Calculated properties

Formula	Space group	Functional	Width of hyperbolic range [eV]	Mean interband ε2 from 800 to 2500 nm
Zn15Rh2Ca2	R-3m	r2SCAN	0.00	66
LaMgIn2	P4/mmm	r2SCAN	0.00	35
GaAg3Sr2	Pmm2	r2SCAN	0.00	32
Pt4Ba2Ge3As	P-4m2	r2SCAN	0.00	31
Rh4ZrHfMg2	P4/mmm	r2SCAN	0.00	52
Sn2Rh4Sc	R-3m	r2SCAN	0.00	35
BaPdPtAu3	P-6m2	r2SCAN	0.00	22
La4Sc	I4/mmm	r2SCAN	0.00	44